Simulation summary

When YIr2Al3 (P6/mmm) is calculated with DFT-r2SCAN, the Y atomic magnetic moment μ(Y) is 0.09 μB and the Ir atomic magnetic moment μ(Ir) is 0.06 μB. When SnCrV₆ (Pm3̄) is calculated with DFT-r2SCAN, the V atomic magnetic moment μ(V) is 0.31 μB and the Cr atomic magnetic moment μ(Cr) is -2.22 μB. When USr₂Cs₃S₆ (C2/m) is calculated with r²SCAN+rVV10, the U atomic magnetic moment μ(U) is 1.21 μB. When Pu₂Rb₂Br₇ (Cmmm) is calculated with r²SCAN+U, the Pu atomic magnetic moment μ(Pu) is 5.26 μB. We ran DFT-r2SCAN on Y3CmV4O16 (C222) and found that its local magnetic moment on Cm is 6.42 μB. We ran DFT-r2SCAN on FeZn3 (P4/mmm) and found that its Fe atomic magnetic moment μ(Fe) is 2.81 μB. We ran DFT-r2SCAN on ScTi5Co6 (Immm) and found that its Sc atomic magnetic moment μ(Sc) is -0.22 μB. When MnCs₃Br₅ (I4/mcm) is calculated with r²SCAN+U+rVV10, the Mn atomic magnetic moment μ(Mn) is 4.40 μB. When VZnO₃ (Cmcm) is calculated with r²SCAN+U, the V atomic magnetic moment μ(V) is 0.73 μB. When NbHfSr₂O₆ (Fm3̄m) is calculated with DFT-r2SCAN, the Nb atomic magnetic moment μ(Nb) is 0.11 μB. We ran DFT-r2SCAN on ZnNi₉Co₂ (P4/mmm) and found that its Co atomic magnetic moment μ(Co) is 2.04 μB and its Zn atomic magnetic moment μ(Zn) is -0.04 μB. We ran DFT-r2SCAN on ZnFe₂Ti₃ (P4/mmm) and found that its Fe atomic magnetic moment μ(Fe) is 1.66 μB and its Zn atomic magnetic moment μ(Zn) is -0.03 μB.